Computed values

crystal  space group  method  total spin moment [μB per formula unit]
Co8Zn  I4/mmm  r2SCAN  14.28
orthorhombic copper germanate  -  r²SCAN+U+rVV10  0.00
Ba3Hf2O6(O2)  C2/m  HSE06  0.00
Li2CdSiTe4  I-42m  r2SCAN  0.00
Zr3Cu4Ge4  Immm  r2SCAN  0.00
SrAg2GeS4  I222  r2SCAN  0.00
BaCuScS3  Cmcm  HSE06  0.00
Zn15Ti16RuO48  R3  r²SCANh  0.00
Rb2VPN4  F-43m  r2SCAN  0.00
LiGdO2  P2_1/c  PBE  0.00
Y3OsC  Cmcm  PBEsol  0.00
Mg16SeS15  I-43m  r²SCANh  0.00